DFT results

CdGa4Sb4S in R3m
functional: WC
formation energy: -0.21 eV atom⁻¹

La6BO6N3 in Cmcm, no. 63, free holes
functional: HSE06 + SOC
Seebeck coefficient at 600 K and a carrier concentration of 1e+18 cm⁻³: 711 μV K⁻¹
Seebeck coefficient at 600 K and a carrier concentration of 1e+19 cm⁻³: 512 μV K⁻¹
Seebeck coefficient at 600 K and a carrier concentration of 1e+20 cm⁻³: 313 μV K⁻¹
Seebeck coefficient at 600 K and a carrier concentration of 1e+21 cm⁻³: 103 μV K⁻¹

Ta2C(10-10) covered by TiN(100), lattice match 3
functional: r2SCAN+rVV10
work of separation per unit area: 3.62 J m⁻²
shortest film–substrate distance: 2.09 Å
contact potential across the interface: -1.43 eV

Ca4SnSb in P4/mmm, no. 123
functional: r²SCAN
ρλ product along the least favorable axis: 36.2 ×10⁻¹⁶ Ω m²

Y3C2Bi in P63/mmc, no. 194
functional: r²SCAN
reflectivity for light of wavelength 450 nm: 38 %
reflectivity for light of wavelength 550 nm: 41 %
reflectivity for light of wavelength 633 nm: 36 %
reflectivity for light of wavelength 650 nm: 36 %

Rb3La3PuO8 in R-3m
functional: r2SCAN+U
abs(C_Q) for La: 118 MHz
highest La NQR frequency: 25.2 MHz

BiCO3 in R-3m
functional: r2SCAN+rVV10
mean Bader effective charge Q_B of Bi: 1.44 e
mean Bader effective charge Q_B of C: 2.34 e
mean Bader effective charge Q_B of O: -1.26 e

Sr4AlGe3 in Pmm2, no. 25
functional: r²SCAN
formation energy: -0.63 eV atom⁻¹

Li5ScCl8 in Cmmm, no. 65
functional: r2SCAN shifted to the HSE06 gap
refractive index in the long-wavelength limit: 1.72
optical dielectric constant: 2.97
refractive index n (λ = 589 nm): 1.75
long-wavelength birefringence: 0.012
birefringence Δn at 589 nm: 0.014
Abbe value: 41

HfNbTe4 in C2/m
functional: r2SCAN+rVV10
theoretical band gap: 0.00 eV

Ba8In2Si in C2/m, no. 12
functional: r²SCAN
n(Ba 5p) per atom summed over filled states: 6.0
centroid of the occupied Ba 5p PDOS (E_F = 0): -14.52 eV
n(In 5s) per atom summed over filled states: 1.7
centroid of the occupied In 5s PDOS (E_F = 0): -4.86 eV
n(In 5p) per atom summed over filled states: 3.7
centroid of the occupied In 5p PDOS (E_F = 0): -0.79 eV

Mn2V3W(PO4)6 in P1
functional: r2SCAN+U
mean atoms-in-molecules (AIM) basin volume for Mn: 11.7 Å^3
mean atoms-in-molecules (AIM) basin volume for V: 7.8 Å^3
mean atoms-in-molecules (AIM) basin volume for W: 9.7 Å^3
mean atoms-in-molecules (AIM) basin volume for P: 2.8 Å^3
mean atoms-in-molecules (AIM) basin volume for O: 15.4 Å^3

MgIn4 in I4/m, no. 87
functional: r²SCAN
elastic stiffness C11: 50.8 GPa
elastic stiffness C12: 41.4 GPa
elastic stiffness C13: 41.7 GPa
elastic stiffness C33: 46.5 GPa
elastic stiffness C44: 9.1 GPa
elastic stiffness C66: 5.2 GPa

LaBiCu2O2Se2 in P4mm, no. 99, Bi vacancy defect
functional: HSE06
trap level E_t − E_v (0/-1): 0.01 eV
trap depth E_c − E_t (0/-1): 1.00 eV
trap level E_t − E_v (-1/-2): 0.04 eV
trap depth E_c − E_t (-1/-2): 0.97 eV
trap level E_t − E_v (-2/-3): 0.09 eV
trap depth E_c − E_t (-2/-3): 0.92 eV

SrIrPdGa2 in I-4m2
functional: r²SCAN
N(E_F) including spin-orbit coupling: 0.44 per eV per atom

Ca2P2O7 in P21/c, no. 14, T = 300 K
functional: r²SCAN
third-order force as a percentage of the second-order force for classical thermal displacements: 13
100 × τ_4ph⁻¹/τ_total⁻¹ for heat-carrying modes: 18
coherence contribution to lattice thermal conductivity in percent: 45